Calculated properties

Q: What does r²SCAN give for BaFe2S3 (barium iron sulfide) in Pm?
A: The conventional cell volume is 269.5 Å³ and the number of atoms in the cell is 12.

Q: What does r²SCAN give for BaAcMnN4 (barium actinium manganese nitride) in P2_1/m?
A: The conventional cell volume (14 atoms) is 247.4 Å³.